First-principles data

RbPuBr5 (C2/c, monoclinic) | HSE06 | computed bandgap energy 2.0 eV
MnGeTe3 (R-3, rhombohedral) | rVV10 | computed bandgap energy 0.0 eV